We ran r2SCAN+rVV10 on CrUS4 (space group P2/m) and found that its formation energy relative to the convex hull is 75 meV atom⁻¹, its cohesive energy is 4.96 eV per atom, its ρ is 5.15 g cm⁻³ and its formation energy with SOC is -1.304 eV per atom.
When AmGe2VO7 (space group C2) is calculated with r2SCAN+U, the nearest-neighbour bond length d(Ge–O) is 1.74 Å, the nearest-neighbour bond length d(V–O) is 1.96 Å and the nearest-neighbour bond length d(Am–O) is 2.30 Å.
We ran r2SCAN meta-GGA on InFeLa$_{4}$ (space group Immm, orthorhombic) and found that its Fermi-level DOS projected onto La 5d orbitals (per eV per La atom) is 0.78, its Fermi-level DOS projected onto La 4f orbitals (per eV per La atom) is 0.087, its Fermi-level DOS projected onto Fe 3d orbitals (per eV per Fe atom) is 0.39, its Fermi-level DOS projected onto In 5s orbitals (per eV per In atom) is 0.022 and its Fermi-level DOS projected onto In 5p orbitals (per eV per In atom) is 0.33.
We ran r2SCAN meta-GGA on ReSi$_{2}$O$_{15}$P$_{3}$ (space group P$\bar{1}$, triclinic) and found that its electric field gradient V$_{zz}$ at Re is -13.9 ×10²¹ V/m², its Re quadrupolar asymmetry parameter η$_{Q}$ is 0.85, its abs(C$_{Q}$) for Re is 652 MHz and its highest-frequency Re NQR line is 177 MHz.